Nb4Ni (space group Fmmm) by HSE06 → DOS within ~0.2 eV of EF 0.815 states/eV per atom